DFT results

## Li2BeSiS4 (I-4, #82)
r²SCAN results
unit cell volume: 285.1 Å³
number of atoms in the cell: 16

## Pu2In3Bi3 (Pmmm, #47)
r²SCAN results
unit cell volume: 221.5 Å³
number of formula units Z: 1